First-principles data

- Ga$_{3}$MgY$_{4}$ [P4/mmm]: r²SCAN intraband plasma frequency 3.46 eV, Fermi-surface rms average of v$_{F}$ 4.38 ×10⁵ m/s, resistivity–mean free path product (ρλ) 20.3 ×10⁻¹⁶ Ω m², minimum plasma frequency 3.44 eV, ω$_{p}$,max 3.51 eV, ρλ product along the best axis 19.7 ×10⁻¹⁶ Ω m²
- NaLi3Ti2O6 [C2/m]: r2SCAN + spin-orbit coupling magnitude of the valence-band spin splitting 0.00 meV, linear spin-splitting coefficient for holes 0.00 eV Å, spin-splitting energy ΔE (CB) 0.00 meV, linear spin-splitting coefficient of the conduction band 0.00 eV Å
- GaYb$_{2}$Si [Amm2]: GGA-PBEsol formation energy -0.61 eV per atom
- Zn$_{3}$Cd$_{2}$S$_{2}$Se$_{3}$ [Imm2]: r²SCAN softest optical mode frequency at q = 0 (negative if unstable) 34.50 1/cm, ⟨ε$_{∞}$⟩ 6.130, n$_{∞}$ (orientational average) 2.476
- Al$_{2}$O$_{3}$/Hf$_{3}$Sc interface: r²SCAN (remark: a learned potential made the glass; this method failed a lab check: effective work function on HfO₂) effective work function (EWF) 3.69 eV
- Bi$_{2}$Na$_{8}$Se [Immm]: r2SCAN+rVV10 formation energy -0.67 eV per atom
- Ba2In5Ga3 [P-4m2], neutral Ga interstitial, 30-atom cell, from the pure elements: HSE (remark: doubtful: it includes the strain energy of another functional's geometry) E$_{f}$ 1.77 eV
- PtSiSb [Pbca], holes: HSE06 + spin-orbit coupling maximum S²σ/τ at 300 K for abs(S) ≥ 100 μV/K 21 ×10¹⁰ W/(m K² s)
- RuNi$_{3}$Y$_{2}$Ge$_{4}$ [P-4m2]: r²SCAN absorption cross section per unit volume of a small sphere in water from 400 to 700 nm 19 μm²/μm³, absorption cross section per unit volume of a small sphere in water from 700 to 1350 nm 5.6 μm²/μm³
- amorphous Sb29Ge22Te49: r2SCAN with HSE06's shift (remark: a learned potential made the glass; this method failed a lab check: Tauc gap, between like materials) calculated Tauc-plot optical bandgap 0.380 eV
- Sr2CaS3 [P-3m1]: r2SCAN+rVV10 vib. free energy (50 K) 32 meV/atom, vib. free energy (100 K) 29 meV/atom, vib. free energy (200 K) 12 meV/atom, vib. free energy (298 K) -15 meV/atom, vib. free energy (600 K) -143 meV/atom, vib. free energy (1000 K) -372 meV/atom
- Ni$_{4}$Zr$_{3}$Sb$_{2}$As$_{2}$ [I-42m], temperature: 300 K: r²SCAN lattice thermal conductivity (k$_{L}$) 6.9 W m⁻¹ K⁻¹, isotopically pure lattice thermal conductivity 7.1 W m⁻¹ K⁻¹, κ$_{ph}$ with boundary scattering for 100 nm grains 4.4 W m⁻¹ K⁻¹, thermal diffusivity α (lattice only) 3.4 mm²/s, C$_{V}$ per unit volume 2.07 MJ/(m³ K), heat-capacity-weighted anharmonic phonon linewidth as a percentage of frequency 0.68
- GaAg$_{2}$BS$_{4}$ [I-4]: HSE calculated E$_{g}$^dir 3.00 eV
- Ni$_{3}$Hf$_{4}$As$_{8}$ [P-4m2]: r²SCAN net magnetic moment μ 0.00 μB/atom
- BaGe2 [Pnma]: r²SCAN electronic part of the relative permittivity (ε$_{el}$) 11.5, ionic dielectric constant ε$_{ion}$ 7.19, refractive index n 3.40, birefringence Δn 0.106, reflectivity below the band gap 0.297, optical polarizability 17.1 Å³ per formula unit
- TaZr$_{2}$MgN$_{4}$ [P2/m]: r²SCAN 450 nm reflectance 21 %, 550 nm reflectance 72 %, 633 nm reflectance 78 %, 650 nm reflectance 78 %
- Li$_{2}$GeTeO$_{6}$ [R3]: r²SCAN V$_{zz}$ at the Ge nucleus 2.00 ×10²¹ V/m², EFG asymmetry parameter η at the Ge site 0.00, magnitude of e²qQ/h at the Ge site 9.49 MHz, highest nuclear quadrupole resonance frequency of germanium 1.58 MHz, V$_{zz}$ at the Te nucleus 3.36 ×10²¹ V/m², EFG asymmetry parameter η at the Te site 0.00
- Sr$_{6}$CaHfB$_{6}$O$_{18}$ [R-3], Nb$_{Hf}$: r2SCAN with HSE06 band edges (remark: further charges may be stable) unpaired-spin count for q = +1 0.00, unpaired-spin count for q = 0 1, unpaired-spin count for q = -1 2, unpaired-spin count for q = -2 3
- TiAl$_{9}$Cu$_{5}$S$_{20}$ [Cm]: r²SCAN volume per atom 17.4 Å³/atom
- ZrTeSeS [P21/m]: r2SCAN+rVV10 u$_{rms}$(Se) along a at 298 K 0.082 Å, root-mean-square displacement of selenium atoms along b at 298 K 0.111 Å, 298 K rms displacement ⟨u_c²⟩^(1/2) of selenium atoms 0.107 Å, u$_{rms}$(S) along a at 298 K 0.090 Å, root-mean-square displacement of sulfur atoms along b at 298 K 0.084 Å, 298 K rms displacement ⟨u_c²⟩^(1/2) of sulfur atoms 0.091 Å
- Ba2ZnTeO6 [Fm-3m]: diffusion Monte Carlo on cohesion (with LDA's fixed nodes) E$_{coh}$ (DMC) 4.36 eV per atom
- a-GeAsS (atomic ratio Ge:As:S = 12:7:81): r2SCAN+rVV10 (remark: a learned potential made the glass; this method failed its lab check; its conductivities tend to be low) Allen–Feldman (AF) thermal conductivity at T = 300 K 0.167 W m⁻¹ K⁻¹, α(300 K) 0.125 mm²/s
- CuRu$_{2}$La$_{2}$ [Immm]: r²SCAN La 5d electron count per atom (filled states) 2.2, barycentre of the filled part of the La 5d band referenced to the Fermi energy -2.24 eV, La 4f electron count per atom (filled states) 0.2, barycentre of the filled part of the La 4f band referenced to the Fermi energy -1.53 eV, Ru 4d electron count per atom (filled states) 7.4, barycentre of the filled part of the Ru 4d band referenced to the Fermi energy -1.85 eV
- In$_{3}$RhMg$_{3}$ [P6$_{3}$/mmc]: r²SCAN CIELAB lightness L* 84, CIE a* 1, b* (CIELAB color) -3, colour coordinate C* (CIELAB) 3